DFT results

## IrMgAc₂O₆ (#14)
DFT (r2SCAN) results
electrons per atom (filled shells, O 2p): 4.9
band centre from the Fermi level (filled shells, O 2p): -3.94 eV

## Zn3Al4 (C2/m)
DFT (r2SCAN) results
unscreened plasma energy of free electrons: 9.59 eV
least unscreened plasma energy over polarisations: 8.90 eV
lowest plasmon: 14.47 eV
plasmonic quality −ε1/ε2 at 633 nm: 1.9
sunlight absorbed by an opaque piece: 11 %
daylight through a 10 nm film: 9 %

## GaZn₄Zr₅ (#123)
DFT (r2SCAN) results
elastic constant (C11): 126 GPa
elastic constant (C12): 108 GPa
elastic constant (C13): 108 GPa
elastic constant (C33): 127 GPa
elastic constant (C44): 72.2 GPa
elastic constant (C66): 70.3 GPa

## copper(I) tetrathiophosphate (Cu₃PS₄) (#121)
DFT (r2SCAN) results
remark: signs depend on the cell's orientation
electrons' part of the Pockels coefficient (r41): 1.09 pm/V
electrons' part of the Pockels coefficient (r63): 1.12 pm/V

## NbTaPbO₆ (#8)
HSE06+BSE results
binding energy of the lowest direct exciton: 0.561 eV
energy of the lowest bright exciton: 3.603 eV
refractive index at 589 nm with excitons: 2.256

## SAt (#2)
BEEF-vdW results
remark: doubtful: it relaxed to a cell whose proportions differ from the given one's by over 8%
volume: 44.3 Å³/atom

## Pd₂MgCa₂ (#71)
DFT (r2SCAN) results
phonon energy below which half of the resistivity at 77 K lies: 11 meV

## Al₉Ca₂Ba (#166)
DFT (r2SCAN) results
permittivity at 633 nm (ε1): -13
permittivity at 633 nm (ε2): 23